Compound; Symmetry; Case; Theory; Remark; Result
Ba2Bi2O5; P21/c; F replacing O (F_{O}), on the 4e position, fractional coordinates 0.31, 0.73, 0.96; HSE06; -; "no-phonon line energy for hole trapping by the defect in charge state 0 2.09 eV; reorganization energy for hole capture by the q = 0 defect 0.93 eV; average vibrational quantum for hole capture by a center of charge 0 42 meV; lower limit of the Huang-Rhys parameter for hole capture at q = 0 22.0; classical activation energy for non-radiative capture of a hole by the defect with charge 0 0.36 eV; PL band maximum ħω_max for radiative capture of a VBM hole in charge state 0 1.16 eV"
Ti5NbZn6; Immm; -; r2SCAN; -; enthalpy of formation -0.24 eV per atom
Li2TlICl2; I-42m; -; DD-PBE0; -; calculated bandgap energy 4.84 eV
PrRuSn; Pnma; -; r2SCAN; -; "ω_p 2.53 eV; root mean square (RMS) electron velocity on the Fermi surface 3.17 ×10⁵ m/s; product of electrical resistivity ρ and carrier mean free path λ 25.7 ×10⁻¹⁶ Ω m²; minimum plasma energy ħω_p 1.87 eV; ħω_p (max) 3.14 eV; figure of merit ρλ along the optimal transport axis 17.5 ×10⁻¹⁶ Ω m²"
Cu2Cd0.25Mn0.75SiS4; Pmn21; randomly mixed alloy; r2SCAN; -; "alloy mixing energy E_mix 0.9 meV atom⁻¹; alloy interaction parameter 0.039 eV per shared site; net spin moment m_s 0.00 Bohr magnetons per atom; volumetric mass density 3.94 g/cm3; (V − V_Vegard)/V_Vegard 0.0 %"
CoSi on Ge(001); -; -; r²SCAN with HSE06 band edges; -; "n-type Schottky barrier height 0.601 eV; p-type Schottky barrier height 0.0516 eV"
C6H5O2N; P-1; -; r²SCAN+rVV10; -; "average second-order on-site IFC of C atoms 819 N/m; average second-order on-site IFC of H atoms 212 N/m; average second-order on-site IFC of O atoms 462 N/m; average second-order on-site IFC of N atoms 656 N/m"
MoO3-II; P21/m; -; r²SCAN+rVV10 and r²SCAN; -; "strongest IR peak position 534 1/cm; band strength A of the most intense IR absorption 1801 km/mol; IR intensity summed over all modes 5653 km/mol; highest polar LO phonon frequency 1061 1/cm"
La5Cu4AuAl15; I4mm; -; r2SCAN; -; total DOS at the Fermi energy calculated with SOC 0.26 per eV per atom
CdMgZnSSe2; Cc; -0.75% uniaxial strain parallel to [010]; LDA+U; -; calculated minimum direct band gap 1.498 eV
Ti4PdIn5; P4/mmm; -; r2SCAN; -; density of states at the Fermi level 0.54 per eV per atom
MnGe2; I4/mcm; -; r2SCAN; -; "EFG tensor eigenvalue V_zz for Mn -5.02 ×10²¹ V/m²; manganese electric field gradient (EFG) asymmetry parameter 0.18; absolute value of the nuclear quadrupole coupling constant of manganese 40.1 MHz; highest Mn NQR frequency 11.9 MHz; EFG tensor eigenvalue V_zz for Ge -12.2 ×10²¹ V/m²; germanium electric field gradient (EFG) asymmetry parameter 0.05"
Nb2WB6; R-3m; -; LDA; doubtful: it includes the strain energy of another functional's geometry; ΔH_mix relative to NbB2 (P6/mmm) and WB2 (P6/mmm) -3.054 meV atom⁻¹
SO2; P1; external pressure of 2 GPa; HSE06+D3; -; calculated bandgap energy 4.12 eV
Ba3As2P4O16; C2/c; O interstitial (O_{i}); DD-RSH-CAM; further charges may be stable; "transition level ε(0/-2) measured from the VBM 4.61 eV; transition level ε(0/-2) measured down from the CBM 3.78 eV"
Ga2SbOCl7; P21/m; -; HSE06; -; calculated bandgap energy 5.00 eV
BeCu2Cl4; I-42m; -; HSE06; -; calculated minimum direct band gap 4.052 eV
BaMgPt2Ga2; P-3m1; -; r2SCAN; -; enthalpy of formation -0.87 eV per atom
CdCrO4; Cmcm; -; r2SCAN; -; "per-axis rms displacement of Cd atoms from equilibrium at 0 K 0.040 Å; per-axis rms displacement of Cr atoms from equilibrium at 0 K 0.041 Å; per-axis rms displacement of O atoms from equilibrium at 0 K 0.065 Å"
Tl2MnFeCl6; C2/m; -; r²SCAN+U+rVV10; -; "Mn-site μ_spin magnitude (incl. SOC) 4.43 μB; Fe-site μ_spin magnitude (incl. SOC) 3.56 μB; total spin magnetic moment with spin-orbit coupling 1.00 μB per formula unit"
Zr4ON; C2/c; -; r2SCAN; -; "4d orbital population per Zr atom (occupied states) 2.8; zirconium 4d band centre (filled states only, Fermi level at zero) -2.03 eV; 2p orbital population per O atom (occupied states) 4.9; oxygen 2p band centre (filled states only, Fermi level at zero) -7.17 eV; 2p orbital population per N atom (occupied states) 4.1; nitrogen 2p band centre (filled states only, Fermi level at zero) -5.23 eV"
V4Ir2CN; P-3m1; -; r2SCAN; -; B_0 299 GPa
TaPd12Zn3; P4/mmm; -; r2SCAN; -; "C_abs/V of a small sphere in water (400–700 nm) 14 μm²/μm³; C_abs/V of a small sphere in water (700–1350 nm) 4.3 μm²/μm³"
BaLa2FeS5; I4/mcm; (102) surface, ending in La over S; r2SCAN; -; outward relaxation of surface La atoms relative to the slab center -0.29 Å
TiHg; P4/nmm; -; WC; -; "electronic density of states near the Fermi level (within about 0.2 eV) 1.042 states/eV per atom; mean Fermi velocity ⟨v_F⟩ 2.877 10⁵ m/s; spin polarization around the Fermi energy 19.55 %; maximum site-projected spin moment 0.230 μB"
CdGeN2; I-42d; N antisite on the Cd site (N_{Cd}), chemical potentials set by the host's decomposition products; r²SCAN with HSE06 band edges; -; "formation energy at the VBM for charge state +3 2.60 eV; formation energy at the VBM for charge state +2 3.16 eV; formation energy at the VBM for charge state 0 5.07 eV; formation energy at the VBM for charge state -1 7.24 eV"
FeON; I4/mmm; -; r2SCAN; -; "⟨ω_ph⟩ 389 1/cm; Debye temperature Θ_D based on the mean phonon frequency ⟨ω⟩ 747 K; maximum phonon gap width Δω_max 1369 1/cm; zero-point energy 72.4 meV atom⁻¹; specific heat at constant volume at 298 K 0.685 J/g·K"
BaCaMgAl; F-43m; -; r2SCAN; -; "elastic tensor component C11 36.0 GPa; elastic tensor component C12 20.7 GPa; elastic tensor component C44 26.5 GPa"
Ba3Ta6Si4O26; P-62m; -; r2SCAN; signs depend on the cell's orientation; piezoelectric strain constant d11 -3.3 pC/N
Cs2GaH3P4O14; P21/c; -; r2SCAN; -; "dE_g/dP 155 meV/GPa; calculated V(dE_g/dV) -4.47 eV; calculated V(∂E_g^dir/∂V) -4.47 eV; hydrostatic bulk modulus 28.8 GPa"
PdP2O6; C2/c; electrons; r²SCAN + spin-orbit coupling; -; "thermopower S with 1e+18 carriers/cm³ at 300 K -691 μV/K; thermopower S with 1e+19 carriers/cm³ at 300 K -493 μV/K; thermopower S with 1e+20 carriers/cm³ at 300 K -297 μV/K; thermopower S with 1e+21 carriers/cm³ at 300 K -120 μV/K"
Zr4PtCu; Cmmm; -; MACE-MPA-0 (machine-learned potential); -; minimum optical phonon frequency ω_min at the Γ point (imaginary modes negative) 39.20 1/cm